DFT results

tetragonal Na2Hg3PbBi4 in P4/mmm | GGA-PBEsol | volume of the unit cell (Z = 1) 275.8 Å³
cubic CrAl in Fd-3m | SevenNet-0 (machine-learned potential) | unit-cell volume 215.1 Å³ | number of formula units Z 8
TeSeO4 in Pmc21 | HSE06+D3 | unit cell volume 181.0 Å³ | number of atoms in the cell 12
tetragonal La2AuAl7 in P4mm | PET-OMAD-S (machine-learned potential) | conventional cell volume 204.2 Å³ | number of formula units Z 1 | volume per atom 20.42 Å³
trigonal Cs3Rb(TeO3)2 in P321 | r2SCAN+rVV10 | volume of the conventional unit cell 297.4 Å³ | number of atoms in the cell 12
tetragonal CsRbCd2Bi2 in P4mm | GGA-PBEsol | volume of the unit cell (6 atoms) 218.9 Å³
rhombohedral NaLiTaNbO6 in R3 | revPBE | unit-cell volume (hexagonal axes) 366.3 Å³ | number of formula units Z 3
monoclinic Cs2HgSnS4 in C2 | GGA-PBEsol | unit cell volume 504.6 Å³ | number of formula units Z 2
triclinic C22H32S4 in P-1 | r2SCAN+D3(BJ) | cell volume V (58 atoms) 510.0 Å³
trigonal Pb3SrTa2O9 in P-3m1 | r2SCAN meta-GGA | volume of the conventional unit cell 236.3 Å³ | number of atoms in the cell 15
monoclinic Cs2Tl3I2Br3 in C2/m | SevenNet-0 (machine-learned potential) | volume of the unit cell (20 atoms) 935.5 Å³
orthorhombic Li2VSe2 in Fmm2 | GGA-PBEsol | conventional cell volume 799.8 Å³ | number of atoms in the cell 40 | volume per atom 19.99 Å³